Simulation summary

Within Stillinger-Weber (force field), Cd4SSe2Te [P3m1, No. 156] (+1.5% biaxial strain in the (0001) plane) is found to have a strain energy of 3.997 meV per atom and an avg. in-plane stress (+ = tension) of 1.485 GPa. Within vdW-DF-cx, NbSCl [R3m, No. 160] is found to have a volume of 19.0 A^3/atom. Within r²SCAN, BaOsGe3 [I4mm, No. 107] is found to have a calculated bandgap of 0.00 eV. HgCl2 (mercury dichloride) [Pnma, No. 62] was studied in r2SCAN+rVV10, where its shear modulus of elasticity equals 5 GPa and its elastic modulus equals 14 GPa.